We ran r2SCAN on Cu1 Ga4 La2 Zn3 [P-4m2] and found that its spectral width of the hyperbolic regime is 0.00 eV and its average interband dielectric loss factor ε″ over the 800–2500 nm band is 29.